First-principles data

ordered Zn4Al0.5Ga0.5 (C2/m, monoclinic); GGA-PBEsol; unit cell volume (20 atoms) 293.8 Å³; volume per atom 14.69 Å³
K2SrAl4Si4 (I4/mmm, tetragonal); r2SCAN meta-GGA; unit cell volume 504.2 Å³; number of formula units Z 2; volume per atom 22.92 Å³
Hf3WC4 (R-3m, rhombohedral); r2SCAN meta-GGA; volume of the unit cell (hexagonal axes, 24 atoms) 284.6 Å³
Ba2EuCu6Al3 (C2/m, monoclinic); PET-OMat-S (machine-learned potential); volume of the unit cell (Z = 2) 530.9 Å³
ScFeSi (Pnma, orthorhombic); r2SCAN meta-GGA; conventional cell volume (12 atoms) 184.6 Å³
Sc2CrCo3 (R-3m, rhombohedral); SevenNet-l3i5 (machine-learned potential); unit cell volume (hexagonal axes, Z = 3) 245.6 Å³
N (P63/mmc, hexagonal); HSE06+D3 (remark: doubtful: two programs disagree under rev-vdW-DF2); conventional cell volume 86.61 Å³; number of atoms in the cell 4
InNbO4 (Pnc2); GGA-PBEsol; volume of the conventional unit cell 145.1 Å³; number of formula units Z 2
V3S4Se2 (P-3m1, trigonal); rVV10; cell volume V (9 atoms) 169.0 Å³
ordered Ga0.25Al0.75As (P-4m2, tetragonal); GGA-PBEsol; unit cell volume 183.0 Å³; number of atoms in the cell 8
Pt4TeS3Se4 (Cm); rVV10; unit cell volume 516.0 Å³; number of formula units Z 2
t-Te; DFT-LDA; cell volume V (3 atoms) 92.77 Å³; volume per atom 30.92 Å³
BaY3(BO3)4 (R32, rhombohedral); r2SCAN meta-GGA; unit-cell volume (hexagonal axes) 799.8 Å³; number of atoms in the cell 60
2H-AgGaO2 (P63/mmc, hexagonal); GGA-PBE; cell volume (8 atoms) 100.1 Å³
CoCrF6 (P21/c, monoclinic); r2SCAN+U; unit-cell volume 188.3 Å³; number of atoms in the cell 16
SnS2 (R-3m, rhombohedral); r2SCAN+D3(BJ); cell volume (hexagonal axes) 621.6 Å³; number of formula units Z 9